Computed values

Q: What does an independent-particle absorption spectrum (r²SCAN+rVV10, shifted to HSE06's gap) give for Cs6Cd6Te11 [P1] (gap: HSE06, wavelength: 589, thickness: 500)?
A: The calculated height of the onset of absorption above the band gap is 0.29 eV, the refractive index at 589 nm is 2.59 and the birefringence at 589 nm is 0.255.

Task: estimate the an independent-particle absorption spectrum (r²SCAN+rVV10, shifted to HSE06's gap) result for Cs2LiTaTe4 [Fddd, No. 70].
Answer: calculated height of the onset of absorption above the band gap 0.18 eV, birefringence at 589 nm 0.311 and refractive index at 589 nm 2.69

Q: What does an independent-particle absorption spectrum (r²SCAN, shifted to HSE06's gap) give for CaSi2O5 [Pbam]?
A: The calculated height of the onset of absorption above the band gap is 0.22 eV, the birefringence at 589 nm is 0.032 and the refractive index at 589 nm is 1.77.